Task: estimate the r²SCAN result for Cu2GaBSe4 [I-4].
Answer: average on-site force constant of Cu 68 N/m, average on-site force constant of Ga 156 N/m, average on-site force constant of B 176 N/m and average on-site force constant of Se 172 N/m

Q: What does r2SCAN+U give for InCoTeO6 [#149]?
A: The average on-site force constant of Co is 531 N/m, the average on-site force constant of In is 213 N/m, the average on-site force constant of Te is 741 N/m and the average on-site force constant of O is 266 N/m.

Q: What does r2SCAN+U give for Ba10MnRu4O20 [I4/mmm]?
A: The average on-site force constant of Ba is 109 N/m, the average on-site force constant of Mn is 283 N/m, the average on-site force constant of Ru is 395 N/m and the average on-site force constant of O is 119 N/m.

Task: estimate the r²SCAN result for CrSrTeO6 [#163].
Answer: average on-site force constant of Sr 94 N/m, average on-site force constant of Cr 441 N/m, average on-site force constant of Te 719 N/m and average on-site force constant of O 234 N/m